According to DFT (r2SCAN), Ba3Y2WO9 (P-3m1) has a unit cell volume of 232.9 Å³ and a number of formula units Z of 1.
At the DFT (r2SCAN) level, V9W3Fe4Sb2 (Imm2) shows a volume of the unit cell (Z = 2) of 540.7 Å³.
According to MACE-MPA-0+D3(BJ) (machine-learned potential), Al6P4SbAs (Cm) has a cell volume of 521.9 Å³, a number of formula units Z of 2 and a volume per atom of 21.75 Å³.
According to PET-MAD-S 1.6 (machine-learned potential), MgAl2Se2Te2 (C2) has a conventional cell volume (Z = 2) of 406.9 Å³.